DFT results

O$_6$PbSc$_2$Ti [R32, rhombohedral]
functional: DFT-LDA
unit cell volume (hexagonal axes, 30 atoms): 362.7 Å³

Ti5Co6In [P-3m1]
functional: r²SCAN
conventional cell volume: 162.7 Å³
number of formula units Z: 1